Simulation summary

Within vdW-DF, cuprite-type Ag2O is found to have a volume of the unit cell of 120.2 Å³ and a number of formula units Z of 2.